Calculated properties

Formula & Space group & Functional & avg. NN distance at the Ge site (6 neighbors) [Å] \\
\hline
Pb3GeSSe3 & Cm & HSE06 & 2.939 \\